Task: estimate the r²SCAN+rVV10 result for P42/mnm TiO2(101) on P-31m SrSb2O6(11-20).
Answer: work of separation 1.50 J m⁻², shortest nearest-neighbour distance across the interface 1.91 Å and interface dipole potential step ΔV 0.732 eV

Task: estimate the r²SCAN+rVV10 result for an In(101)/RhSi(110) stack.
Answer: work of separation 1.72 J m⁻², adhesion energy Wad (capped at twice the metal's surface energy) 1.03 J m⁻², θc 0 degrees and equilibrium interface separation deq 1.81 Å

Q: What does r²SCAN+rVV10 give for cubic GaP(111)B on a hexagonal ZnS(0001)A [4H polytype] substrate?
A: The work of separation is 2.61 J m⁻², the shortest nearest-neighbour distance across the interface is 2.34 Å and the interface dipole potential step ΔV is -0.56 eV.

Task: estimate the r²SCAN+rVV10 result for orthorhombic Rb2PtS2(011) on an orthorhombic AlInN2(010) [wurtzite (10-10)] substrate.
Answer: work of separation 0.672 J m⁻², shortest nearest-neighbour distance across the interface 2.80 Å and interface dipole potential step ΔV -2.07 eV

Q: What does r²SCAN+rVV10 give for rhombohedral CdCl2(0001) on a trigonal SrMg2As2(0001) substrate?
A: The work of separation is 0.217 J m⁻², the shortest nearest-neighbour distance across the interface is 3.06 Å and the interface dipole potential step ΔV is -0.0630 eV.

Q: What does r²SCAN+rVV10 give for hexagonal V2GaC(0001) on a TaN(11-20) [P-6m2] substrate?
A: The work of separation is 4.83 J m⁻², the shortest nearest-neighbour distance across the interface is 2.08 Å and the work function of V2GaC minus that of TaN is 0.17 eV.

Task: estimate the r²SCAN+rVV10 result for tetragonal YB4(100) on a cubic InP(111)B substrate (remark: this method failed a lab check: work of separation).
Answer: work of separation 2.73 J m⁻²

Task: estimate the r²SCAN+rVV10 result for a Zn(0001)/CoSi(001) stack.
Answer: work of separation 1.99 J m⁻², adhesion energy Wad (capped at twice the metal's surface energy) 1.15 J m⁻², θc 0 degrees and equilibrium interface separation deq 1.98 Å